Computed values

At the r2SCAN level, the dysprosium palladium germanide DyPdGe [Imm2] shows a per-atom electron population of the occupied Ge(4p) states of 3.1 and a DOS-weighted average of E − E_F over occupied Ge 4p states of -2.88 eV. At the HSEsol level, the Ag-Pt-Ni compound Ag5Pt4Ni [Pmmm] shows a magnetization M of 0.10 μB/atom. According to HSE06 + SOC, the CdSe–Zn0.4375Cd0.1875Mg0.375Se0.6875Te0.3125 heterointerface, strained to Zn0.125Cd0.875Se (001) has a conduction-band offset (Zn0.4375Cd0.1875Mg0.375Se0.6875Te0.3125 minus CdSe) of 0.805 eV, a valence-band offset (CdSe minus Zn0.4375Cd0.1875Mg0.375Se0.6875Te0.3125) of -0.189 eV, a calculated bandgap of CdSe of 1.37 eV and a calculated bandgap of Zn0.4375Cd0.1875Mg0.375Se0.6875Te0.3125 of 1.99 eV. At the r2SCAN level, the strontium palladium iridium oxide Sr3PdIrO6 [C2/c] shows a B/G ratio of 2.23, a longitudinal sound velocity v_L of 5.03 km/s, a v_t of 2.66 km/s, an average elastic wave velocity v_m of 2.97 km/s, a Debye temperature θ_D of 366 K and a minimum lattice thermal conductivity κ_min of 0.98 W/m-K.